{"formula": "AuSe2Br6", "sg": "P-1, triclinic", "xc": "r2SCAN+rVV10", "magnetic moment per atom [μ_B/atom]": 0.0}
{"formula": "Ca2AgAl6", "sg": "C2/m", "xc": "r²SCAN", "C46 [GPa]": -1.4}
{"formula": "Y2Ni2Ga", "sg": "Immm", "xc": "r²SCAN", "rms Fermi velocity √⟨v_F²⟩ [×10⁶ m/s]": 0.44, "logarithmic average phonon frequency ω_log [meV]": 14, "root-mean-square phonon energy ħω_2 weighted by electron–phonon coupling [meV]": 16, "λ⟨ω²⟩ [meV²]": 97, "phonon energy ħω where cumulative λ(ω) reaches λ/2 [meV]": 15, "energy of the highest-frequency phonon mode [meV]": 26}
{"formula": "Zr2AgGa", "sg": "Fm-3m, cubic", "xc": "GGA-PBEsol", "formation enthalpy [eV/atom]": -0.3}
{"formula": "disodium ditungstate", "sg": "Pnma, orthorhombic", "xc": "a symmetry test for piezoelectricity", "highest thin-film figure of merit for energy harvesting (e31,f²/ε) [GPa]": 0.0, "hydrostatic charge constant (d_h) [pC/N]": 0.0, "maximum shear piezoelectric coefficient [pC/N]": 0.0, "highest piezoelectric coupling k² for thickness-shear vibration [%]": 0.0}
{"formula": "La2AgGa3", "sg": "Fmmm", "xc": "r²SCAN", "average Bader charge of La [e]": 1.49, "average Bader charge of Ag [e]": -0.80, "average Bader charge of Ga [e]": -0.73}
{"formula": "Li2Ca2US6", "sg": "C2/m, monoclinic", "xc": "HSE06", "computed bandgap [eV]": 2.4}
{"formula": "Ca3Ga2P4", "sg": "C2/c, monoclinic", "case": "phosphorus-on-gallium antisite defect", "xc": "HSE06", "(2+/0) charge transition level above the VBM [eV]": 0.51, "(2+/0) charge transition level below the CBM [eV]": 1.17, "(0/2-) charge transition level above the VBM [eV]": 1.20, "(0/2-) charge transition level below the CBM [eV]": 0.48}